{"formula": "CsBC2F8", "sg": "P21/m", "xc": "r²SCAN", "heat of formation [eV per atom]": -2.16}
{"formula": "Ba4BiO6", "sg": "R-3c", "xc": "PBEsol", "heat of formation [eV per atom]": -2.27}
{"formula": "CaPt2Bi2", "sg": "P21/m", "xc": "r2SCAN+rVV10", "heat of formation [eV per atom]": -0.55}
{"formula": "rhombohedral bismuth indium telluride (BiInTe3)", "sg": "R3m, rhombohedral", "xc": "MS-PBEl", "heat of formation [eV per atom]": -0.02}
{"formula": "orthorhombic NbRuIrPt intermetallic", "sg": "Pmmm, orthorhombic", "xc": "r²SCAN", "heat of formation [eV per atom]": -0.58}
{"formula": "RbBaPSe4", "sg": "P21/m", "xc": "r2SCAN+rVV10", "heat of formation [eV per atom]": -1.23}
{"formula": "orthorhombic RhIr2Zn8 intermetallic", "sg": "Immm, orthorhombic", "xc": "r²SCAN", "heat of formation [eV per atom]": -0.28}
{"formula": "orthorhombic Ag2Au3Zn2 intermetallic", "sg": "Immm, orthorhombic", "xc": "r²SCAN", "heat of formation [eV per atom]": -0.10}
{"formula": "cubic gadolinium hexaboride", "sg": "Pm-3m, cubic", "xc": "BLYP", "heat of formation [eV per atom]": -0.48}
{"formula": "tetragonal barium yttrium oxide (Ba2YO4)", "sg": "I4/mmm, tetragonal", "xc": "r²SCAN", "heat of formation [eV per atom]": -2.92}
{"formula": "Ca4Ru3VO14", "sg": "C2", "xc": "r2SCAN+U", "heat of formation [eV per atom]": -2.24}
{"formula": "β-lead(IV) oxide", "expt.": "formation enthalpy = -277.4 kJ/mol (tetragonal, 298 K)", "xc": "BEEF-vdW, with its ensemble's spread", "heat of formation [eV per atom]": -0.80}
{"formula": "orthorhombic MoRh2Cu intermetallic", "sg": "Pmmm, orthorhombic", "xc": "mBEEF", "heat of formation [eV per atom]": -0.14}
{"formula": "tetragonal radium rhodium copper hydride (RaRhCuH6)", "sg": "I4/mcm, tetragonal", "xc": "r²SCAN", "heat of formation [eV per atom]": -0.30}
{"formula": "monoclinic lanthanum zinc oxide (La2ZnO4)", "sg": "C2/m, monoclinic", "xc": "r²SCAN", "heat of formation [eV per atom]": -3.05}
{"formula": "cubic Mn3Co intermetallic", "sg": "Pm-3m, cubic", "case": "no spin", "xc": "r²SCAN", "heat of formation [eV per atom]": 0.47}